Calculated properties

According to TM, MnCo4Pt (P2/m) (remark: another spin order may be lower) has a magnetic moment of 10.33 μB per formula unit.

According to BEEF-vdW, Co3Mn (P-6m2) (remark: doubtful) has a net moment per formula unit of 3.41 μB.